DFT results

AlAuBaZn₂ [I4mm] by DFT (r2SCAN) => spectral width of the hyperbolic regime 0.00 eV, mean interband ε″ (800–2500 nm) 40
C18H18N4O6 [P1] by r2SCAN+SOC => VB spin splitting 0.00 meV, conduction-electron spin splitting 0.00 meV
Pb4Hf2Sb2O13 [Imm2] by r2SCAN shifted to the HSE06 gap => refractive index extrapolated to infinite wavelength 2.19, ion-clamped dielectric constant 4.81, n at 589 nm 2.27, double refraction at long wavelengths 0.002, optical anisotropy Δn (589 nm) 0.004, direct absorption onset at α = 1 μm⁻¹ 3.53 eV
Bi2GeTe4 [R-3m], Bi vacancy, in the growth that favours it most by r2SCAN+rVV10 with HSE06 band edges (remark: further charges may be stable) => formation energy with the Fermi level at midgap 0.27 eV
TiP-type AsHf, free carriers (electrons) by HSE06+SOC => maximum power factor per unit relaxation time (PF/τ) at 300 K 7.1 ×10¹⁰ W/(m K² s), maximum power factor per unit relaxation time (PF/τ) at 600 K 22 ×10¹⁰ W/(m K² s), maximum power factor per unit relaxation time (PF/τ) at 900 K 33 ×10¹⁰ W/(m K² s)
HfO₄V [I4₁md] by DFT (PBEsol) => atomic volume 11.0 A^3/atom
CuLaPd₄ [P6̄m2] by DFT (r2SCAN) => ε″ (interband, 3 eV) 13, ε″ (interband, 5 eV) 6.8
Ba₂CaO₆W [C2/m] by DFT (r2SCAN) => formation energy per atom -3.07 eV/atom